Computed values

## CsSbSTe (space group R3m)
r2SCAN results
conventional cell volume (hexagonal axes, 12 atoms): 411.8 Å³